crystal; space group; case; functional; electronic specific heat coefficient [mJ/(mol K²)]
NbMoSi; Pnma; at 15 GPa; PBEsol+DMFT; 5.835
FeN; I4/mmm; -; PBEsol+DMFT; 70.42
TiIrAl4; Cmmm; -; PBEsol+DMFT; 16.218
MgScNi4; F-43m; -; PBEsol+DMFT; 12.186
Mo4AuGeC2; P-6m2; -; PBEsol+DMFT; 10.576
W3Cr; Pm-3n; -; PBEsol+DMFT; 4.280
TiNiCo2; P4/mmm; on the lattice of TiRhCo2; PBEsol+DMFT; 25.404
WMo2TaO8; P2/m; +1.12% shear strain between [100] and [001]; PBEsol+DMFT; 21.82
MnV2S6; C2/m; two-dimensional crystal, N = 2 layers; PBEsol+DMFT; 29.358
La2CoNiCu2Si4; P4mm; m/n superlattice, m = 1, n = 1; PBEsol+DMFT; 11.37
VPd3; Pm-3m; -; PBEsol+DMFT; 74.36
HfZr2TiN2; Amm2; -; PBEsol+DMFT; 7.992
DyY2PdIn5; Amm2; -; PBEsol+DMFT; 7.227
TiSe2; R-3m; -; PBEsol+DMFT; 1.803
NbSn4; I-42m; -; PBEsol+DMFT; 6.875
LaRhGa4SiGe; P4mm; -; PBEsol+DMFT; 4.016